compound  space group  functional  volume of the conventional unit cell (6 atoms) [Å³]  volume per atom [Å³]
NbGe$_{2}$  I4/mmm  PBE  100.7  16.78